DFT results

Formula, Space group, Functional, Calculated layer band gap [eV]
PbSb2Po4, R-3m, DFT-HSE06, 0.54
ZnAu2F8, C2/m, DFT-HSE06, 3.99
TlS2O6F2, P-3, DFT-HSE06, 1.36
AgSbS3, R-3, DFT-HSE06, 1.51